DFT results

SevenNet-l3i5 (machine-learned potential) gives FePd5 (space group P-62m) a volume of the unit cell of 88.87 Å³ and a number of formula units Z of 1.

r2SCAN predicts that tetragonal Mg₂NbPd₃ (space group P4/mmm) has a volume of the conventional unit cell (6 atoms) of 94.55 Å³.

PBEsol+D3(BJ) predicts that tetragonal HgMg₂SeTe₂ (space group I4̄m2) has a conventional cell volume (Z = 2) of 369.6 Å³.

r2SCAN+rVV10 gives VSbO5 (space group C2/c) a volume of the unit cell of 373.0 Å³ and a number of formula units Z of 4.

PBEsol predicts that In2Al2PSb3 (space group P-4m2) has a volume of the conventional unit cell (8 atoms) of 236.2 Å³ and a volume per atom of 29.52 Å³.

PET-OMat-S (machine-learned potential) predicts that TaNbTe8 (space group P422) has a volume of the conventional unit cell of 300.4 Å³ and a number of atoms in the cell of 10.

r2SCAN gives hexagonal LaPtSn (space group P6̄m2) a conventional cell volume (Z = 1) of 75.25 Å³.

r2SCAN+rVV10 predicts that CsMn2PO (space group I4mm) has a unit cell volume (10 atoms) of 203.9 Å³.

r2SCAN+rVV10 predicts that CsAu3Tl2P2 (space group R-3m) has a conventional cell volume (hexagonal axes, 24 atoms) of 631.2 Å³.

TM predicts that Heusler Co₂FeIn (space group Fm3̄m) has a unit cell volume of 205.5 Å³ and a number of formula units Z of 4.

r2SCAN predicts that AlSb (space group P63/mmc) has a cell volume V of 93.42 Å³ and a number of atoms in the cell of 4.

r2SCAN gives cubic Al₄Cr₃Mn₄Mo₄W (space group P4̄3m) (remark: doubtful: the cell isn't fully relaxed) a unit-cell volume of 216.1 Å³ and a number of formula units Z of 1.